With Boltzmann equation in the hybrid HSE06, with O's mass set to 32, we obtain for TlZnGaO4 (R3m) (temperature: 300, grain: 20, mass of: O, mass: 32.0) a mean lattice thermal conductivity in grains of 20 nm at 300 K by the Boltzmann equation in HSE06, with one element's mass changed of 3.47 W/(m K).